First-principles data

When Cd4HgZnS6 (P3m1) is calculated with DFT (r2SCAN), the conventional cell volume is 294.2 Å³, the number of atoms in the cell is 12 and the volume per atom is 24.51 Å³.

We ran TPSS on B4P2BiSb (P-4m2) and found that its conventional cell volume is 121.7 Å³ and its number of formula units Z is 1.